Computed values

Formula  Space group  Functional  Remark  Result
Nb6PbGe (niobium lead germanide)  P-6m2  PBEsol  -  volume of the conventional unit cell (Z = 1) 142.7 Å³
Mg4Cd3Se5Te2  R3m  SevenNet-l3i5 (machine-learned potential)  -  volume of the conventional unit cell (hexagonal axes, Z = 3) 993.7 Å³
dittmarite-type KMgPO4·H2O  -  r2SCAN  -  volume of the conventional unit cell (20 atoms) 218.0 Å³
intermetallic MnFe2Co  P-6m2  PBE  doubtful  volume of the conventional unit cell (4 atoms) 42.73 Å³